First-principles data

Within r²SCAN, harmonic, ordered Na0.2Li0.8F (space group Cmc2_1) is found to have a highest phonon frequency calculated with r2SCAN of 663 cm-1, a r2SCAN frequency of the softest cell-doubling mode (imaginary shown as negative) of 42 cm-1, a first phonon band gap edge ratio from r2SCAN (upper/lower, 1 when there is no gap) of 1.09 and a CV per unit volume at 298 K (r²SCAN, harmonic) of 3.06 MJ/(m³·K).